Simulation summary

Mg3Nb2O8 (C2/c) by r2SCAN => conventional cell volume (52 atoms) 572.5 Å³
PbSnSSe (R3m) by PBE => conventional cell volume (hexagonal axes, 12 atoms) 327.9 Å³
Al3As2Sb (Imm2) by rev-vdW-DF2 => conventional cell volume 307.2 Å³, number of atoms in the cell 12, volume per atom 25.60 Å³
Na3Ca2RhO6 (C2/m) by r2SCAN => conventional cell volume (24 atoms) 299.3 Å³